Calculated properties

1. non-crystalline Zr2Al2O7, Ag_Al: HSE06 (remark: this method failed its lab check; a learned potential made the glass) σ of ε(+1/0) − E_VBM over sites 0.44 eV, σ of ε(0/-1) − E_VBM over sites 0.40 eV, σ of ε(-1/-2) − E_VBM over sites 0.52 eV, σ of ε(0/-2) − E_VBM over sites 0.41 eV
2. non-crystalline TiO2, Ge_Ti: HSE06 (remark: this method failed its lab check; a learned potential made the glass; the carrier often lies away from the defect) σ of ε(+1/0) − E_VBM over sites 0.16 eV, σ of ε(0/-1) − E_VBM over sites 0.09 eV